Calculated properties

Calculations on HfTiCSi [#160] with SevenNet-l3i5 (machine-learned potential) yield a lowest zone-center optical phonon frequency (negative if imaginary) of 157.9 cm^-1.
With optB88-vdW, we obtain for H6O2ICl [#160] (biaxial ε∥ = -2%, (0001) plane) (remark: doubtful: it relaxed to a cell whose proportions differ from the given one's by over 8%) a lowest zone-center optical phonon frequency (negative if imaginary) of 86.14 cm^-1.
With MACE-MPA-0 (machine-learned potential), we obtain for ScZrGa4 [#216] a lowest zone-center optical phonon frequency (negative if imaginary) of 65.92 cm^-1.
Calculations on CuTaSn [#194] with PET-OMat-S (machine-learned potential) yield a lowest zone-center optical phonon frequency (negative if imaginary) of 54.63 cm^-1.
With GAM, we obtain for V2Sn [I4/mmm] (-2% biaxial strain in the (100) plane) a lowest zone-center optical phonon frequency (negative if imaginary) of 204.3 cm^-1.
Calculations on Li2MgSiSe3S [#1] with r²SCAN yield a lowest zone-center optical phonon frequency (negative if imaginary) of 77.31 cm^-1, a relative permittivity εr (electronic contribution, averaged over directions) of 4.332 and an isotropically averaged refractive index n(λ → ∞) of 2.082.
Calculations on In2ZrN2 [#166] with r²SCAN+D3(BJ) yield a lowest zone-center optical phonon frequency (negative if imaginary) of 25.74 cm^-1.
Calculations on GeSi4C5 [#82] with r²SCAN yield a lowest zone-center optical phonon frequency (negative if imaginary) of 287.2 cm^-1, a mean phonon thermal conductivity κph at a temperature of 300 K of 164.1 W/m·K, an in-plane (⊥ c) lattice thermal conductivity at 300 K of 168.4 W/m·K and a direction-averaged lattice contribution to the thermal conductivity at 300 K with every element isotopically pure of 198.6 W/m·K.
With HSE06, we obtain for MgTiGa2 [#123] (+1.6% axial strain along [001] at fixed cross-section) a lowest zone-center optical phonon frequency (negative if imaginary) of 149.6 cm^-1.
Calculations on CsSnFBr2 [#11] (pressurized to 1.5 GPa) with r²SCAN yield a lowest zone-center optical phonon frequency (negative if imaginary) of 29.16 cm^-1.
Calculations on Sc2CuAl3 [R-3m] with MACE-MPA-0 (machine-learned potential) yield a lowest zone-center optical phonon frequency (negative if imaginary) of 111.5 cm^-1.
With r²SCAN, we obtain for indium antimonide (biaxial ε∥ = +3%, (111) plane) a lowest zone-center optical phonon frequency (negative if imaginary) of 161.1 cm^-1, a mean phonon thermal conductivity κph at a temperature of 300 K of 13.20 W/m·K, an in-plane (⊥ c) lattice thermal conductivity at 300 K of 12.85 W/m·K, a lattice thermal conductivity κL along c at 300 K of 13.91 W/m·K and a direction-averaged lattice contribution to the thermal conductivity at 300 K with every element isotopically pure of 13.27 W/m·K. When InSb (F-43m) is measured, the thermal conductivity is 18 W/(m K) (1e+17 carriers per cm³, 273 K, n-type). When unstrained InSb (F-43m) is measured, the thermal conductivity is 0.17 W/(cm K) (273 K). When unstrained InSb (cubic, F-43m) is measured, the thermal conductivity is 0.17 W/(cm K) (300 K).
Calculations on MgLuAlO4 [#74] (+1% uniaxial strain parallel to [010]) with PBEsol yield a lowest zone-center optical phonon frequency (negative if imaginary) of 70.75 cm^-1, a relative permittivity εr (electronic contribution, averaged over directions) of 3.635 and an isotropically averaged refractive index n(λ → ∞) of 1.906.
With SevenNet-0 (machine-learned potential), we obtain for Sc2CS [R3m] (+1% biaxial strain in the (0001) plane) a lowest zone-center optical phonon frequency (negative if imaginary) of 173.9 cm^-1.
With rVV10, we obtain for Cu2TeBr6 [#148] (-1.2% uniaxial strain parallel to [1-100]) a lowest zone-center optical phonon frequency (negative if imaginary) of 41.29 cm^-1.
With MACE-MPA-0 (machine-learned potential), we obtain for Na2GeMoN4 [I-4] a lowest zone-center optical phonon frequency (negative if imaginary) of 127.0 cm^-1.
With r²SCAN, we obtain for magnesium metavanadate [#12] a lowest zone-center optical phonon frequency (negative if imaginary) of 106.7 cm^-1.
Calculations on Mg2GeSe4 [Fd-3m] (at 4.5 GPa) with r²SCAN yield a lowest zone-center optical phonon frequency (negative if imaginary) of 61.76 cm^-1.
Calculations on IrPt2Fe [Pmmm] with PBEsol (remark: not the ground state) yield a lowest zone-center optical phonon frequency (negative if imaginary) of 94.19 cm^-1.
With PBEsol, we obtain for HfW2MoSi4 [#6] a lowest zone-center optical phonon frequency (negative if imaginary) of 99.04 cm^-1, a dimensionless electron–phonon coupling λel-ph of 0.540 and an electron MFP at 300 K of 3.712 nm.
Calculations on NaLiAg2HfS4 [#111] with r²SCAN yield a lowest zone-center optical phonon frequency (negative if imaginary) of 37.58 cm^-1, a relative permittivity εr (electronic contribution, averaged over directions) of 4.097, an isotropically averaged refractive index n(λ → ∞) of 2.024 and a Δn (ne − no) of -0.177.
With HSE06, we obtain for chromium tetraboride [#71] (biaxial ε∥ = -0.8%, (001) plane) a lowest zone-center optical phonon frequency (negative if imaginary) of 402.4 cm^-1.
With PBEsol, we obtain for GaAl2PAs2 [#119] (remark: doubtful: two programs disagree under PBEsol) a lowest zone-center optical phonon frequency (negative if imaginary) of 79.77 cm^-1.
Calculations on ScCu4In [F-43m] (+0.8% uniaxial strain along [001]) with PET-OMat-S (machine-learned potential) yield a lowest zone-center optical phonon frequency (negative if imaginary) of 98.63 cm^-1.